Calculated properties

r²SCAN+rVV10 run on monolayer BiITe stacked on monolayer platinum diselenide finished: interlayer adhesion energy = 13.35 meV Å⁻², vertical distance between the layers = 3.518 Å, interface dipole barrier = -0.11 eV
DFT-HSE06 run on glassy Hf2Si2N2O5, Ge_Si center (remark: this method failed its lab check in oxides; a learned potential made the glass; the carrier often lies away from the defect) finished: σ of ε(+1/0) − E_VBM over sites = 0.21 eV